Simulation summary

We ran r2SCAN+U on a random alloy of Co0.75Mg0.25F2 (P42/mnm) and found that its volume is 11 Å³/atom.